Simulation summary

formula & space group & functional & computed bandgap energy [eV] & experimental value \\
\hline
hafnium digermanide & #63 & r²SCAN & 0.00 & band gap = 0 eV (a metal, no gap) \\